Computed values

With PBEsol, we obtain for CsLiCdSe₂ (space group P2/c, monoclinic) (remark: doubtful: it relaxed to a cell whose proportions differ from the given one's by over 8%) an energy relative to the ordered I-4m2 structure of 12.42 meV per atom.